| crystal | space group | functional | vibrational entropy (50 K) [J/(mol K)] | vibrational entropy (100 K) [J/(mol K)] | vibrational entropy (200 K) [J/(mol K)] | vibrational entropy (298 K) [J/(mol K)] | vibrational entropy (600 K) [J/(mol K)] | vibrational entropy (1000 K) [J/(mol K)] |
|---|---|---|---|---|---|---|---|---|
| Sr7Bi3O2 | I4/mmm | r²SCAN+rVV10 | 90 | 220 | 395 | 506 | 712 | 863 |